Simulation summary

Task: estimate the SevenNet-0 (machine-learned potential) result for CdPtF$_{6}$ (#163).
Answer: stiffness matrix element C44 21.18 GPa, Poisson's ratio (Voigt–Reuss–Hill average) 0.331, v$_{L}$ (polycrystal) 2.966 km s⁻¹, speed of sound (shear waves, polycrystal) 1.492 km s⁻¹ and Debye temperature from elastic constants 204.6 K

Q: What does PET-OMAD-S (machine-learned potential) give for SrGa$_{2}$P$_{2}$ (#194)?
A: The stiffness matrix element C44 is 44.80 GPa, the Poisson's ratio (Voigt–Reuss–Hill average) is 0.197, the v$_{L}$ (polycrystal) is 5.215 km s⁻¹, the speed of sound (shear waves, polycrystal) is 3.204 km s⁻¹ and the Debye temperature from elastic constants is 376.6 K.

Q: What does MACE-MPA-0 (machine-learned potential) give for ordered Sc$_{0.2}$Al$_{0.8}$N (#119)?
A: The stiffness matrix element C44 is 78.46 GPa, the Poisson's ratio (Voigt–Reuss–Hill average) is 0.318, the v$_{L}$ (polycrystal) is 9.273 km s⁻¹, the speed of sound (shear waves, polycrystal) is 4.789 km s⁻¹ and the Debye temperature from elastic constants is 708.8 K.

Q: What does r²SCAN give for Mg$_{6}$NiGa$_{2}$ (#189)?
A: The stiffness matrix element C44 is 33.23 GPa, the Poisson's ratio (Voigt–Reuss–Hill average) is 0.264, the v$_{L}$ (polycrystal) is 5.283 km s⁻¹, the speed of sound (shear waves, polycrystal) is 2.991 km s⁻¹ and the Debye temperature from elastic constants is 373.8 K.

Task: estimate the PET-OMat-S (machine-learned potential) result for NaFeSb$_{2}$O$_{6}$ (#146) (remark: not the ground state).
Answer: stiffness matrix element C44 31.15 GPa, Poisson's ratio (Voigt–Reuss–Hill average) 0.179, v$_{L}$ (polycrystal) 4.250 km s⁻¹, speed of sound (shear waves, polycrystal) 2.658 km s⁻¹ and Debye temperature from elastic constants 362.1 K

Task: estimate the PET-MAD-S 1.6 (machine-learned potential) result for ordered Sn$_{0.25}$Ge$_{0.125}$Si$_{0.625}$ (#111).
Answer: stiffness matrix element C44 50.15 GPa, Poisson's ratio (Voigt–Reuss–Hill average) 0.262, empirical Vickers hardness estimate 5.980 GPa, v$_{L}$ (polycrystal) 5.602 km s⁻¹, speed of sound (shear waves, polycrystal) 3.181 km s⁻¹ and Debye temperature from elastic constants 365.6 K

Q: What does GGA-PBEsol give for FrZnAs (#187)?
A: The stiffness matrix element C44 is 13.03 GPa, the Poisson's ratio (Voigt–Reuss–Hill average) is 0.241, the v$_{L}$ (polycrystal) is 3.042 km s⁻¹, the speed of sound (shear waves, polycrystal) is 1.777 km s⁻¹ and the Debye temperature from elastic constants is 187.6 K.

Task: estimate the PET-OMat-S (machine-learned potential) result for Ag$_{4}$SrP$_{2}$ (#166).
Answer: stiffness matrix element C44 21.27 GPa, Poisson's ratio (Voigt–Reuss–Hill average) 0.352, v$_{L}$ (polycrystal) 3.733 km s⁻¹, speed of sound (shear waves, polycrystal) 1.782 km s⁻¹ and Debye temperature from elastic constants 219.3 K

Task: estimate the MACE-MPA-0 (machine-learned potential) result for Ni$_{6}$HfAl (#187).
Answer: stiffness matrix element C44 53.54 GPa, Poisson's ratio (Voigt–Reuss–Hill average) 0.333, v$_{L}$ (polycrystal) 5.129 km s⁻¹, speed of sound (shear waves, polycrystal) 2.567 km s⁻¹ and Debye temperature from elastic constants 372.7 K

Q: What does PET-OMAD-S (machine-learned potential) give for MgCd$_{3}$Hg$_{2}$S$_{6}$ (#156)?
A: The stiffness matrix element C44 is 13.40 GPa, the Poisson's ratio (Voigt–Reuss–Hill average) is 0.381, the v$_{L}$ (polycrystal) is 3.842 km s⁻¹, the speed of sound (shear waves, polycrystal) is 1.687 km s⁻¹ and the Debye temperature from elastic constants is 195.1 K.

Task: estimate the PET-OMat-S (machine-learned potential) result for ZrTiGe (#189).
Answer: stiffness matrix element C44 86.74 GPa, Poisson's ratio (Voigt–Reuss–Hill average) 0.276, v$_{L}$ (polycrystal) 5.783 km s⁻¹, speed of sound (shear waves, polycrystal) 3.217 km s⁻¹ and Debye temperature from elastic constants 405.4 K

Task: estimate the PET-OMAD-S (machine-learned potential) result for ordered In$_{0.75}$Ga$_{0.25}$Sb (#115).
Answer: stiffness matrix element C44 27.84 GPa, Poisson's ratio (Voigt–Reuss–Hill average) 0.291, empirical Vickers hardness estimate 3.064 GPa, v$_{L}$ (polycrystal) 3.485 km s⁻¹, speed of sound (shear waves, polycrystal) 1.893 km s⁻¹ and Debye temperature from elastic constants 196.0 K

Task: estimate the PET-OMAD-S (machine-learned potential) result for Hf$_{4}$SnC$_{3}$ (#194).
Answer: stiffness matrix element C44 112.3 GPa, Poisson's ratio (Voigt–Reuss–Hill average) 0.231, v$_{L}$ (polycrystal) 5.037 km s⁻¹, speed of sound (shear waves, polycrystal) 2.979 km s⁻¹ and Debye temperature from elastic constants 401.4 K

Task: estimate the MACE-MPA-0 (machine-learned potential) result for Ti$_{3}$Fe$_{8}$Al (#156).
Answer: stiffness matrix element C44 59.36 GPa, Poisson's ratio (Voigt–Reuss–Hill average) 0.258, v$_{L}$ (polycrystal) 5.562 km s⁻¹, speed of sound (shear waves, polycrystal) 3.178 km s⁻¹ and Debye temperature from elastic constants 451.7 K

Task: estimate the PET-MAD-S 1.6 (machine-learned potential) result for Ba$_{2}$Zn$_{2}$BiSbF$_{2}$ (#99) (remark: doubtful: the cell is unstable against strain in DFT).
Answer: stiffness matrix element C44 24.20 GPa, Poisson's ratio (Voigt–Reuss–Hill average) 0.262, v$_{L}$ (polycrystal) 3.220 km s⁻¹, speed of sound (shear waves, polycrystal) 1.828 km s⁻¹ and Debye temperature from elastic constants 208.1 K

Q: What does MACE-MPA-0 (machine-learned potential) give for Gd$_{2}$CoAl$_{4}$Pb$_{2}$ (#139)?
A: The stiffness matrix element C44 is 33.26 GPa, the Poisson's ratio (Voigt–Reuss–Hill average) is 0.250, the v$_{L}$ (polycrystal) is 4.207 km s⁻¹, the speed of sound (shear waves, polycrystal) is 2.428 km s⁻¹ and the Debye temperature from elastic constants is 289.3 K.